DFT results

* CaIrP (space group P213): r2SCAN mean Bader charge (Ca) 1.43 e, mean Bader charge (Ir) -1.01 e, mean Bader charge (P) -0.42 e
* Cs2Sn2O3 (space group I213): r2SCAN (remark: no self-trapped carrier was found) hole self-trapping energy 0.00 eV
* Sc3Zr2Zn3 (space group Immm): r2SCAN mean interband ε2 from 800 to 2500 nm 34
* Cs2LiPuCl6 (space group Fm-3m): r2SCAN+rVV10 distance to the next valence band of its spin 0.21 eV, distance to the valence top of the other spin 2.41 eV